First-principles data

Ag$_{2}$CoGeSe$_{4}$ in Pmn2$_{1}$ by DFT-r2SCAN (remark: not the ground state) → cell volume V (Z = 2) 390.5 Å³, volume per atom 24.40 Å³
NiCoF$_{6}$ in C2/m by r²SCAN+U → cell volume V 382.4 Å³, number of atoms in the cell 32
InGa$_{3}$AlAs$_{5}$ in Imm2 by DFT-PBE → cell volume V 501.2 Å³, number of formula units Z 2
MoTaO$_{4}$ in P-42$_{1}$m by vdW-DF2 → cell volume V 146.9 Å³, number of atoms in the cell 12, volume per atom 12.24 Å³
Mg$_{4}$Cd$_{2}$In$_{2}$Te in P-3m1 by DFT-r2SCAN → cell volume V 224.5 Å³, number of atoms in the cell 9, volume per atom 24.95 Å³
CsGaS$_{2}$-mC16 by DFT-PBEsol → cell volume V (16 atoms) 485.4 Å³
Ca$_{2}$CuNiN$_{2}$ in Pmmm by DFT-r2SCAN → cell volume V (6 atoms) 89.22 Å³
CaGeN in P4/nmm by r²SCAN+rVV10 → cell volume V 94.14 Å³, number of atoms in the cell 6
Pd$_{6}$Al$_{5}$ in Immm by DFT-PBEsol → cell volume V 322.7 Å³, number of formula units Z 2
La$_{3}$Pt$_{3}$InGa$_{2}$ in Amm2 by DFT-PBEsol → cell volume V (18 atoms) 390.6 Å³, volume per atom 21.70 Å³
rock-salt ThC by PET-MAD (a learned potential that was trained on r²SCAN), at its own relaxed structure and not DFT's → cell volume V 147.3 Å³, number of atoms in the cell 8, volume per atom 18.41 Å³
LiAsF6 in R-3 by PET-MAD-S 1.6+D3(BJ) (machine-learned potential) → cell volume V (hexagonal axes) 267.4 Å³, number of formula units Z 3, volume per atom 11.14 Å³